Computed values

Formula & Symmetry & Method & Unit cell volume [Å³] & Number of formula units Z \\
\hline
Co4HfZrSi2Ge2 & Amm2, orthorhombic & PBE & 283.9 & 2 \\